First-principles data

* tetragonal Ag1 Cu3 O4 (space group P42/m): r2SCAN shifted to the HSE06 gap refractive index at 589 nm (across c) 3.36, refractive index at 589 nm (along c) 3.02
* orthorhombic Cs2 O2 S1 Ti1 (space group Cmcm): r2SCAN shifted to the HSE06 gap refractive index at 589 nm (along a) 1.98, refractive index at 589 nm (along b) 2.14, refractive index at 589 nm (along c) 2.08
* rhombohedral Ba1 Cd1 H1 P1 (space group R-3m): r2SCAN shifted to the HSE06 gap refractive index at 589 nm (across c) 3.46, refractive index at 589 nm (along c) 2.95
* orthorhombic Ag2 Hf1 Rb2 Se4 (space group C222): r2SCAN+rVV10 shifted to the HSE06 gap refractive index at 589 nm (along a) 2.42, refractive index at 589 nm (along b) 2.40, refractive index at 589 nm (along c) 2.41
* orthorhombic Cs3 Fe2 S4 (space group Pnma): r2SCAN+rVV10 shifted to the HSE06 gap refractive index at 589 nm (along a) 2.13, refractive index at 589 nm (along b) 2.45, refractive index at 589 nm (along c) 2.13
* Cs2OsF6 (space group I4/mmm): r2SCAN shifted to the HSE06 gap refractive index at 589 nm (across c) 1.54, refractive index at 589 nm (along c) 1.55
* Ba2ThS4 (space group Pbam): r2SCAN+rVV10 shifted to the HSE06 gap refractive index at 589 nm (along a) 2.32, refractive index at 589 nm (along b) 2.31, refractive index at 589 nm (along c) 2.36
* triclinic C22H10O4 (space group P-1): r2SCAN+rVV10 shifted to the HSE06 gap refractive index at 589 nm (at 35° from b) 1.58, refractive index at 589 nm (at 44° from c) 2.33, refractive index at 589 nm (at 46° from c) 2.39
* triclinic (C8H14N2)Cl2 (space group P-1): r2SCAN+rVV10 shifted to the HSE06 gap refractive index at 589 nm (at 35° from a) 1.61, refractive index at 589 nm (at 21° from b) 1.83, refractive index at 589 nm (at 30° from c) 1.88
* Ba3Fe2O6 (space group I4/mmm): r2SCAN+U shifted to the HSE06 gap refractive index at 589 nm (across c) 2.17, refractive index at 589 nm (along c) 2.11
* trigonal Br2 C1 Ho1 Y1 (space group P3m1): r2SCAN+rVV10 shifted to the HSE06 gap refractive index at 589 nm (across c) 2.52, refractive index at 589 nm (along c) 2.63
* rhombohedral At1 P1 Sr2 (space group R-3m): r2SCAN+rVV10 shifted to the HSE06 gap refractive index at 589 nm (across c) 2.62, refractive index at 589 nm (along c) 2.59